DFT results

CdCl2 on BiOBr by r²SCAN+rVV10 → interlayer binding energy per unit area 9.75 meV Å⁻², interlayer distance 3.39 Å, interface dipole barrier -0.0463 eV